formula  space group  theory  result
metacinnabar (HgS)  -  LDA  conventional cell volume 198.3 Å³; number of atoms in the cell 8
Pb2SSe  C2/m  PET-OMAD-S (machine-learned potential)  cell volume V (16 atoms) 432.8 Å³; volume per atom 27.05 Å³
gamma0-Li2ZnSiO4  -  r2SCAN  conventional cell volume (Z = 4) 332.5 Å³
Sn3STe2  P-3m1  PBE  conventional cell volume 180.1 Å³; number of atoms in the cell 6
tungsten molybdenum nitride W3Mo5N8  P-6m2  r2SCAN  volume of the unit cell 161.4 Å³; number of atoms in the cell 16
LaScNb2O8  I-4  SevenNet-l3i5+D3(BJ) (machine-learned potential)  conventional cell volume 303.2 Å³; number of atoms in the cell 24; volume per atom 12.63 Å³
titanium oxide TiO2  P4_12_12  rigid-ion Morse (force field)  conventional cell volume (Z = 4) 279.3 Å³; volume per atom 23.28 Å³
calcium gallium aluminum silicide Ca5GaAl4Si5  P-6m2  r2SCAN  cell volume (15 atoms) 331.4 Å³
Na3WO3F3  R3  Hartree-Fock  conventional cell volume (hexagonal axes, Z = 3) 406.4 Å³; volume per atom 13.55 Å³
La4O4SeS2  Amm2  r2SCAN  volume of the unit cell (22 atoms) 452.1 Å³
Mg4CdZnO6  P2/m  r2SCAN  conventional cell volume 120.4 Å³; number of formula units Z 1
Sr-Li-Ni compound SrLi2Ni  Cmcm  PET-OMat-S (machine-learned potential)  unit cell volume (Z = 4) 354.7 Å³